First-principles data

Within r2SCAN meta-GGA, InGa2Sn (Cmcm, no. 63) is found to have an imaginary part of the dielectric constant due to interband transitions at 0.5 eV of 138, an imaginary part of the dielectric constant due to interband transitions at 0.75 eV of 146, an imaginary part of the dielectric constant due to interband transitions at 1 eV of 103, an imaginary part of the dielectric constant due to interband transitions at 1.25 eV of 72, an imaginary part of the dielectric constant due to interband transitions at 1.5 eV of 57 and an imaginary part of the dielectric constant due to interband transitions at 2 eV of 28.
Within r2SCAN meta-GGA, La5Zn (P4/mmm, no. 123) is found to have an imaginary part of the dielectric constant due to interband transitions at 0.5 eV of 67, an imaginary part of the dielectric constant due to interband transitions at 0.75 eV of 44, an imaginary part of the dielectric constant due to interband transitions at 1 eV of 43, an imaginary part of the dielectric constant due to interband transitions at 1.25 eV of 40, an imaginary part of the dielectric constant due to interband transitions at 1.5 eV of 34 and an imaginary part of the dielectric constant due to interband transitions at 2 eV of 22.
Within r2SCAN meta-GGA, Fe2AlGe (P4/mmm, no. 123) is found to have an imaginary part of the dielectric constant due to interband transitions at 0.5 eV of 36, an imaginary part of the dielectric constant due to interband transitions at 0.75 eV of 28, an imaginary part of the dielectric constant due to interband transitions at 1 eV of 20, an imaginary part of the dielectric constant due to interband transitions at 1.25 eV of 16, an imaginary part of the dielectric constant due to interband transitions at 1.5 eV of 21 and an imaginary part of the dielectric constant due to interband transitions at 2 eV of 16.
Within r2SCAN meta-GGA, Ac4RhIr2 (C2/m) is found to have an imaginary part of the dielectric constant due to interband transitions at 3 eV of 16 and an imaginary part of the dielectric constant due to interband transitions at 5 eV of 5.8.